DFT results

DFT-r2SCAN run on tetragonal SmNiB₄ [I4/mmm, tetragonal] finished: C_abs/V of a small sphere in water (400–700 nm) = 18 μm²/μm³, C_abs/V of a small sphere in water (700–1350 nm) = 5.9 μm²/μm³
r2SCAN+rVV10 run on amorphous Sb-S-Se (32 at.% S and 28 at.% Se, balance Sb) (remark: a learned potential made the glass) finished: optical dielectric constant = 9.01, relative permittivity εr (static) = 24.4